crystal & space group & system & method & remark & S (600 K, doping 1e+18 cm⁻³) [uV/K] & S (600 K, doping 1e+19 cm⁻³) [uV/K] & S (600 K, doping 1e+20 cm⁻³) [uV/K] & S (600 K, doping 1e+21 cm⁻³) [uV/K] \\
\hline
trirutile-type Li2TiF6 & - & mobile holes (h⁺) & HSE06 with spin–orbit coupling & - & 754 & 556 & 360 & 177 \\
K2B2S7 & C2/c & electrons & r2SCAN with spin–orbit coupling & - & -701 & -503 & -305 & -111 \\
K2Zr(BO3)2 & #166 & negative charge carriers (e⁻) & r2SCAN with spin–orbit coupling & - & -607 & -409 & -219 & -75 \\
CdZnO2 & #31 & mobile holes (h⁺) & r2SCAN with spin–orbit coupling & The undoped crystal's own electrons and holes change the coefficient by 10 μV/K or more up to 10¹⁹ per cm³ at 600 K and up to 10²⁰ at 900 K, and the second set's often at heavier doping and lower temperature too. Those values, of which some even have their sign reversed, hang on the gap, and on giving electrons and holes the same relaxation time. r2SCAN usually makes a gap too narrow. HSE06 gives these bands a gap of 1.47 eV & -168 & 450 & 357 & 175 \\